## Al2Ge2O7 [C2/c], temperature: 300, mass of: O, mass: 73.0
Boltzmann equation in the hybrid HSE06, with O's mass set to 73 results
κ$_C$/(κ$_P$ + κ$_C$) at T = 300 K (phonon BTE, HSE06, mass substitution on one element): 6.08 %
relative contribution of four-phonon processes to the scattering of heat-carrying modes at 300 K, from the HSE06 Boltzmann transport equation with the atomic mass of one element modified: 11.0 %
MFP above which phonons carry half of the heat at 300 K (HSE06 Boltzmann transport, mass of one element altered): 85.5 nm
a-axis lattice thermal conductivity at 300 K (BTE, HSE06, atomic mass of one element modified): 6.56 W/(m K)
lattice thermal conductivity along the b axis at 300 K from the Boltzmann transport equation in HSE06 with the atomic mass of one element changed: 6.07 W/(m K)
HSE06 phonon thermal conductivity in the c direction at 300 K from the Boltzmann transport equation with the mass of one atomic species changed: 6.97 W/(m K)